Calculated properties

compound, space group, method, result
triclinic C28H18N6, "P-1, No. 2", r2SCAN+D3(BJ), conventional cell volume (Z = 1) 497.8 Å³
Y6CoBr10, P-1, DFT-PBEsol, conventional cell volume 511.0 Å³; number of formula units Z 1
rhombohedral CsPb12, "R-3, No. 148", DFT-r2SCAN, conventional cell volume (hexagonal axes) 1303 Å³; number of atoms in the cell 39
monoclinic Cs3Ag2I, "C2/c, No. 15", DFT-PBEsol, conventional cell volume (24 atoms) 1280 Å³
rhombohedral BiSbSeTe2, "R3m, No. 160", PBE+D3(BJ), "conventional cell volume (hexagonal axes, 15 atoms) 456.0 Å³"
monoclinic SrZrP2O8, "C2/m, No. 12", MACE-MPA-0+D3(BJ) (machine-learned potential), conventional cell volume (24 atoms) 339.7 Å³; volume per atom 14.15 Å³
Na2Cd3SnO6, P3112, DFT-HSE06, conventional cell volume (Z = 3) 456.1 Å³
β-BaZn2As2, I4/mmm, DFT-PBEsol, conventional cell volume 222.0 Å³; number of formula units Z 2; volume per atom 22.20 Å³
monoclinic VPdTe4, "Cm, No. 8", r2SCAN+rVV10, conventional cell volume 310.1 Å³; number of atoms in the cell 12; volume per atom 25.84 Å³
orthorhombic La3IrSi2, "Pnma, No. 62", DFT-r2SCAN, conventional cell volume (24 atoms) 627.8 Å³; volume per atom 26.16 Å³
monoclinic TiCl2F2, "C2/m, No. 12", r2SCAN+rVV10, conventional cell volume 392.2 Å³; number of atoms in the cell 20
Hf2OsAl3, P63/mmc, DFT-PBEsol, conventional cell volume (Z = 2) 197.7 Å³
HfZrGe2O8, Cm, SevenNet-l3i5 (machine-learned potential), conventional cell volume 313.8 Å³; number of formula units Z 2
trigonal AgCuPt, "P3m1, No. 156", DFT-PBEsol, conventional cell volume 43.09 Å³; number of atoms in the cell 3
3R-NbS2, -, r2SCAN+D4, "conventional cell volume (hexagonal axes, 9 atoms) 179.7 Å³"
simple cubic Bi, -, PBE+rVV10L, conventional cell volume 34.53 Å³; number of atoms in the cell 1
cubic Cs2ClBr, "Fm-3m, No. 225", DFT-r2SCAN, conventional cell volume 609.2 Å³; number of formula units Z 4; volume per atom 38.08 Å³
In3Al2P4As, Imm2, DFT-r2SCAN, conventional cell volume 479.9 Å³; number of atoms in the cell 20
tetragonal Ba5Ga, "P4/mmm, No. 123", DFT-r2SCAN, conventional cell volume (Z = 1) 330.5 Å³
tetragonal AgCu2Br4, "P-42m, No. 111", PET-MAD-S 1.6 (machine-learned potential), conventional cell volume 189.7 Å³; number of atoms in the cell 7
cubic VMnRh2, "Fm-3m, No. 225", DFT-r2SCAN, conventional cell volume (16 atoms) 221.8 Å³
monoclinic SnTaNbO6, "Cm, No. 8", SevenNet-0 (machine-learned potential), conventional cell volume (Z = 2) 276.4 Å³
rhombohedral KYS2, "R-3m, No. 166", DFT-r2SCAN, "conventional cell volume (hexagonal axes, 12 atoms) 310.5 Å³; volume per atom 25.87 Å³"
tetragonal PdZrP2, "P4/nmm, No. 129", DFT-PBE, conventional cell volume 128.7 Å³; number of formula units Z 2; volume per atom 16.09 Å³